Computed values

PbNa3F7 (Cm, No. 8) | HSE06 hybrid DFT | theoretical minimum direct band gap: 5.13 eV | theoretical fundamental gap including spin–orbit effects: 5.03 eV | theoretical direct band gap with SOC: 5.16 eV
AlZnAsSe (R3m, No. 160) | GW (G0W0@r²SCAN) | theoretical minimum direct band gap: 2.76 eV | quasiparticle residue at the top of the valence band: 0.78 | quasiparticle renormalization factor Z at the CBM: 0.81 | theoretical fundamental gap including spin–orbit effects: 2.66 eV | theoretical direct band gap with SOC: 2.66 eV
orthorhombic perovskite MgTiO3 (Pnma) | HSE06 hybrid DFT | theoretical minimum direct band gap: 3.99 eV | theoretical fundamental gap including spin–orbit effects: 3.99 eV [measured: MgTiO3 (R-3): band gap 3.7 eV (298 K); MgTiO3 (geikielite, R-3): band gap 3.7 eV]
ZnS (P42/mnm) | HSE06 hybrid DFT | theoretical minimum direct band gap: 3.52 eV [measured: ZnS (zincblende, F-43m): band gap 3.7 eV (300 K)]
SnHf2BaS6 (Pmn21, No. 31) | HSEsol | theoretical minimum direct band gap: 1.50 eV | theoretical fundamental gap including spin–orbit effects: 1.50 eV | mass per unit volume: 5.86 g cm⁻³ | decomposition energy (negative if stable): 34 meV per atom
ordered Hg0.5Cd0.5S (Pnma, No. 62) | HSE06 hybrid DFT | theoretical minimum direct band gap: 0.90 eV | theoretical fundamental gap including spin–orbit effects: 0.90 eV | theoretical direct band gap with SOC: 0.90 eV
VS2 (I-42d) | HSE06 hybrid DFT | theoretical minimum direct band gap: 1.00 eV
ordered K0.625Na0.375Cl (R-3m, No. 166) | HSE06 hybrid DFT | theoretical minimum direct band gap: 6.48 eV | theoretical fundamental gap including spin–orbit effects: 6.44 eV
TiCu3NaS4 (P-43m, No. 215) | HSE06 hybrid DFT | theoretical minimum direct band gap: 3.14 eV | theoretical fundamental gap including spin–orbit effects: 2.69 eV
C12H18BBrN3P (P-1, No. 2) | HSE06 hybrid DFT | theoretical minimum direct band gap: 4.34 eV | theoretical fundamental gap including spin–orbit effects: 4.32 eV
ZnAg2SiSe3S (Cm, No. 8) | HSE06 hybrid DFT | theoretical minimum direct band gap: 1.63 eV | mass per unit volume: 5.10 g cm⁻³ | decomposition energy (negative if stable): 47 meV per atom
Mn2BaSe3 (Cmcm, No. 63) | HSE06 hybrid DFT | theoretical minimum direct band gap: 2.15 eV